Simulation summary

formula	space group	theory	conventional cell volume (28 atoms) [Å³]
SrInAlTeSe3	Aem2	r2SCAN	861.3